Computed values

| Formula | Space group | Method | red-green coordinate a* minus yellow-blue coordinate b* |
|---|---|---|---|
| SrLaBi | I4/mmm | r²SCAN+rVV10 | 5.2 |